trigonal ordered MoTe0.5SeS0.5 (P3m1, #156) by r2SCAN+rVV10 → interband transition threshold 1.07 eV, solar energy absorption of an opaque layer 59 %, visible transmittance T_vis at a film thickness of 10 nm 28 %, hyperbolic bandwidth 0.00 eV, mean imaginary part of the interband dielectric function from 800 to 2500 nm 1.5
triclinic Hg2Tl6Te3 (P-1, #2) by r2SCAN+rVV10 → interband transition threshold 0.42 eV, solar energy absorption of an opaque layer 46 %, visible transmittance T_vis at a film thickness of 10 nm 16 %, hyperbolic bandwidth 0.00 eV, mean imaginary part of the interband dielectric function from 800 to 2500 nm 15
orthorhombic BiGaO4 (Cmmm, #65) by r2SCAN → interband transition threshold 0.81 eV, solar energy absorption of an opaque layer 80 %, visible transmittance T_vis at a film thickness of 10 nm 75 %, hyperbolic bandwidth 0.00 eV, mean imaginary part of the interband dielectric function from 800 to 2500 nm 1.2